Q: What does r²SCAN give for KMn₅Ge₃ (P4/mmm, No. 123)?
A: The surface energy weighted by Wulff facet area fractions is 0.65 J/m2, the fraction of the Wulff shape covered by the predominant {hkl} family is 50 %, the particle flatness (Wulff model) is 2.75, the elongation of the Wulff shape is 1, the sphericity of the equilibrium crystal shape is 0.78 and the energy of formation of a 5 nm nanocrystal is -0.012 eV/atom.